{"compound": "Fe5NiPt6", "space_group": "Cmmm", "method": "r2SCAN", "formation enthalpy [eV atom⁻¹]": -0.3}